tetragonal Ni2CuIn4 [I4/mmm] was studied in SevenNet-l3i5 (machine-learned potential), where its unit cell volume (14 atoms) equals 252.5 Å³ and its volume per atom equals 18.04 Å³. Within r²SCAN+rVV10, orthorhombic Mg2PdAgGeSb [I212121] is found to have a unit cell volume of 485.5 Å³ and a number of atoms in the cell of 24. rhombohedral Y2PaPO4 [R-3m] was studied in DFT-r2SCAN, where its unit cell volume (hexagonal axes, 24 atoms) equals 370.6 Å³ and its volume per atom equals 15.44 Å³. Within LAK, AlZr [P4/nmm] is found to have a unit cell volume of 80.19 Å³ and a number of atoms in the cell of 4. Within r²SCAN+rVV10, rhombohedral Rb2K2BeP2 [R-3m] is found to have a unit cell volume (hexagonal axes) of 706.0 Å³ and a number of formula units Z of 3. Within DFT-r2SCAN, cubic NaCaAg4 [F-43m] is found to have a cell volume of 510.0 Å³ and a number of atoms in the cell of 24. Within DFT-r2SCAN, ScZr4Os5 [R-3m] is found to have a cell volume (hexagonal axes) of 519.6 Å³ and a number of atoms in the cell of 30. trigonal Sr7LaBi16O48 [P-31m] was studied in DFT-HSE06, where its volume of the unit cell (72 atoms) equals 1146 Å³ and its volume per atom equals 15.92 Å³. orthorhombic disodium trisulfide (Na2S3) [Cmc21] was studied in PET-OMat-S+D3(BJ) (machine-learned potential), where its cell volume equals 404.3 Å³ and its number of atoms in the cell equals 20. Within DFT-r2SCAN, orthorhombic TaV3B6 [Amm2] is found to have a unit cell volume of 174.6 Å³ and a number of atoms in the cell of 20. hexagonal Nb4AuGaC2 [P-6m2] was studied in DFT-r2SCAN, where its unit cell volume (Z = 1) equals 117.8 Å³ and its volume per atom equals 14.73 Å³. monoclinic Al2Cu2S2TeSe [Cm] was studied in r²SCAN+SOC, where its cell volume V equals 313.5 Å³ and its number of atoms in the cell equals 16.